compound & space group & functional & result \\
\hline
C8H17Cl4N3O4Sn & Ima2 & r2SCAN+rVV10 & electron m* (∥ c) 5.2 m₀; electron mass parallel to the a-axis 8.0 m₀; electron effective mass along the b axis 10 m₀ \\
STAS (Sr3Al3TaSi2O14) & - & r2SCAN meta-GGA & electron eff. mass (ab plane) 20 m₀; electron m* (∥ c) 1.3 m₀ \\
MgScGaS4 (magnesium scandium gallium sulfide) & Imma, No. 74 & r2SCAN meta-GGA & electron mass parallel to the a-axis 0.23 m₀; electron m* (∥ c) 0.28 m₀; electron effective mass along the b axis 0.35 m₀ \\
quartz-type BAsO4 & P3121 & r2SCAN meta-GGA & electron eff. mass (ab plane) 0.67 m₀; electron m* (∥ c) 0.60 m₀ \\